First-principles data

Formula	Symmetry	Theory	Result
MgPd7Au4	P4/mmm	r2SCAN, with independent particles	film extinction coefficient at 193 nm 1.34; real part of the film's complex refractive index at 193 nm 1.27
Zn5In18AlO5N19	Pm	r2SCAN+rVV10 with the gap of HSE06, with independent particles	film extinction coefficient at 193 nm 1.13; real part of the film's complex refractive index at 193 nm 2.22
GaHfNbO6	Pna21	r2SCAN with the gap of HSE06, with independent particles	film extinction coefficient at 193 nm 1.01; real part of the film's complex refractive index at 193 nm 2.69
CaGdTiNbO7	Imma	r2SCAN with the gap of HSE06, with independent particles	film extinction coefficient at 193 nm 1.16; real part of the film's complex refractive index at 193 nm 1.79
Zr3Re3O	Fd-3m	r2SCAN, with independent particles	film extinction coefficient at 193 nm 2.65; real part of the film's complex refractive index at 193 nm 1.42; layer thickness d (OD = 3, λ = 193 nm) 41 nm
Th2Pt4InSn	P-3m1	r2SCAN, with independent particles	film extinction coefficient at 193 nm 2.35; real part of the film's complex refractive index at 193 nm 1.84; layer thickness d (OD = 3, λ = 193 nm) 45 nm